DFT results

Q: What does r2SCANh give for Hg2Zn3S5 [C2]?
A: The magnetic moment is 0.00 μB per formula unit.